Crystal	Symmetry	Method	Result
LaMg2N2 (lanthanum magnesium nitride)	P-3m1	r2SCAN meta-GGA	nearest neighbours (Mg–N) 2.12 Å; nearest neighbours (La–N) 2.77 Å
Mg9Pd11Ga4	Cmmm	r2SCAN meta-GGA	nearest neighbours (Pd–Ga) 2.54 Å; nearest neighbours (Mg–Pd) 2.71 Å; nearest neighbours (Mg–Ga) 2.79 Å
intermetallic MoPt14Zn	P4/mmm	r2SCAN meta-GGA	nearest neighbours (Mo–Pt) 2.73 Å; nearest neighbours (Pt–Pt) 2.74 Å; nearest neighbours (Pt–Zn) 2.75 Å
InHfTe2 (indium hafnium telluride)	R3m	r2SCAN+rVV10	nearest neighbours (Hf–Te) 2.88 Å; nearest neighbours (In–Te) 3.37 Å
intermetallic Mn4Pd15Bi	P4/mmm	r2SCAN meta-GGA	nearest neighbours (Mn–Pd) 2.74 Å; nearest neighbours (Pd–Pd) 2.74 Å; nearest neighbours (Pd–Bi) 2.80 Å
MgRu2As2 (magnesium ruthenium arsenide)	I4/mmm	r2SCAN meta-GGA	nearest neighbours (Ru–As) 2.40 Å; nearest neighbours (Mg–Ru) 3.20 Å
Rb2Po	Fm-3m	r2SCAN+rVV10	nearest neighbours (Rb–Po) 3.75 Å
Pb5Bi17O23(PO4)5	Cm	r2SCAN meta-GGA	nearest neighbours (P–O) 1.53 Å; nearest neighbours (Bi–O) 2.07 Å; nearest neighbours (Pb–O) 2.32 Å
ordered Cs0.5Rb2.5O	Amm2	r2SCAN+rVV10	nearest neighbours (Rb–O) 2.71 Å; nearest neighbours (Cs–O) 2.78 Å
V3O3(PO4)	R3m	r2SCAN+U	nearest neighbours (P–O) 1.52 Å; nearest neighbours (V–O) 1.90 Å
Rb2Ta3Cl9 (rubidium tantalum chloride)	C2/m	r2SCAN+rVV10	nearest neighbours (Ta–Cl) 2.46 Å; nearest neighbours (Rb–Cl) 3.13 Å
CdGe3Br8	R-3m	r2SCAN+rVV10	nearest neighbours (Cd–Br) 2.79 Å; nearest neighbours (Ge–Br) 2.81 Å
intermetallic La3CoSn	Pm-3m	r2SCAN meta-GGA	nearest neighbours (La–Co) 2.64 Å; nearest neighbours (La–Sn) 3.74 Å
Na2Sc2RhO6 (sodium scandium rhodium oxide)	C2/m	r2SCAN meta-GGA	nearest neighbours (Rh–O) 2.02 Å; nearest neighbours (Sc–O) 2.09 Å; nearest neighbours (Na–O) 2.38 Å
PtAuF6 (platinum gold fluoride)	P-1	r2SCAN meta-GGA	nearest neighbours (Pt–F) 1.93 Å; nearest neighbours (Au–F) 2.13 Å
NiCl2·4H2O	P21/c	r2SCAN+U+rVV10	nearest neighbours (O–H) 0.97 Å; nearest neighbours (Ni–O) 2.05 Å; nearest neighbours (H–Cl) 2.15 Å
intermetallic La2MgAg3In4	P-4m2	r2SCAN meta-GGA	nearest neighbours (Ag–In) 2.67 Å; nearest neighbours (Mg–In) 2.83 Å; nearest neighbours (La–Ag) 3.48 Å
Sr4FeSbO8	Cmmm	r2SCAN+U	nearest neighbours (Sb–O) 1.96 Å; nearest neighbours (Fe–O) 2.01 Å; nearest neighbours (Sr–O) 2.42 Å
Ba2SnBiSb	Pmmn	r2SCAN+rVV10	nearest neighbours (Sn–Sb) 2.94 Å; nearest neighbours (Sn–Bi) 3.10 Å; nearest neighbours (Ba–Sb) 3.62 Å
KCdSb (potassium cadmium antimonide)	Pnma	r2SCAN+rVV10	nearest neighbours (Cd–Sb) 2.94 Å; nearest neighbours (K–Cd) 3.45 Å
C13H11N7O3	P2/c	r2SCAN+rVV10	nearest neighbours (H–N) 1.02 Å; nearest neighbours (C–H) 1.08 Å; nearest neighbours (C–O) 1.22 Å; nearest neighbours (N–N) 1.25 Å; nearest neighbours (C–N) 1.34 Å; nearest neighbours (C–C) 1.39 Å
CmOBr	P4/nmm	r2SCAN+rVV10	nearest neighbours (Cm–O) 2.31 Å; nearest neighbours (Cm–Br) 3.19 Å
Tl2AuSnI6 (thallium gold tin iodide)	R3	r2SCAN+rVV10	nearest neighbours (Au–I) 2.91 Å; nearest neighbours (Sn–I) 3.00 Å; nearest neighbours (Tl–I) 3.57 Å
Cu2Au4Ga	I4/mmm	r2SCAN meta-GGA	nearest neighbours (Au–Ga) 2.67 Å; nearest neighbours (Cu–Au) 2.67 Å